Within r²SCAN, harmonic, Ca3 Mg1 Ni8 O16 (space group Pm, No. 6) is found to have a lowest optical phonon at Γ (negative if imaginary) by r2SCAN of 44 cm⁻¹, a highest phonon at Γ without the LO shift by r2SCAN of 612 cm⁻¹, a lowest phonon among the waves that double the cell (negative if imaginary) by r2SCAN of 22 cm⁻¹, a most imaginary phonon (negative, or 0 if there is none) by r2SCAN of -198 cm⁻¹ and a top of the phonon spectrum by r2SCAN of 612 cm⁻¹.
Within r²SCAN+rVV10, C14H10O2 (space group P-1) is found to have an energy above hull of 187 meV/atom, a cohesive energy of 5.40 eV/atom and a density of 1.45 g/cm³.
Within r²SCAN+rVV10, Al1 H4 K1 O14 P4 (space group P-1, No. 2) is found to have an electrons per atom (filled shells, K 3p) of 6.0, a band centre from the valence band top (filled shells, K 3p) of -10.50 eV, an electrons per atom (filled shells, Al 3p) of 0.8, a band centre from the valence band top (filled shells, Al 3p) of -5.17 eV, an electrons per atom (filled shells, H 1s) of 0.4 and a band centre from the valence band top (filled shells, H 1s) of -7.49 eV.
Within r²SCAN, Sc6SbS5 (space group C2/m) is found to have a plasma frequency of 3.64 eV, a rms Fermi velocity of 4.50 ×10⁵ m/s, a resistivity times mean free path of 17.7 ×10⁻¹⁶ Ω m², a lowest plasma frequency of 3.08 eV, a highest plasma frequency of 3.92 eV and a resistivity times mean free path along best axis of 15.9 ×10⁻¹⁶ Ω m².
Hf1 Mn1 Rh1 Ru1 (space group F-43m, No. 216) was studied in PBEsol (remark: without LO-TO splitting), where its highest zone-center phonon equals 201 cm-1.
Within r²SCAN, half-Heusler GdNiBi is found to have an electron density of states mass of 3.0 m_e, an effective density of conduction states at 300 K of 1.3e+20 per cm³, a distance to the next conduction band of its spin of 0.86 eV, a hole mass of 0.32 m_e, a hole density of states mass of 0.81 m_e and an effective density of valence states at 300 K of 1.8e+19 per cm³.
Within r²SCAN, a neutral vacancy on the Ru sublattice (VRu) in Ru4 Si12 Y3 (space group Cmce, No. 64) (8f (0, 0.13, 0.63), under ruthenium-rich growth conditions) is found to have a unrelaxed formation energy of 3.67 eV and a change of net moment of 0.0 μB.
Within HSE06+D3, Ba1 F4 Mg1 (space group Cmc2₁, No. 36) is found to have a bulk modulus of 63 GPa. In the lab, it shows a bulk modulus of 60.65 GPa (orthorhombic, 293 K, adiabatic, Hill average of measured single-crystal constants, ultrasonic pulse).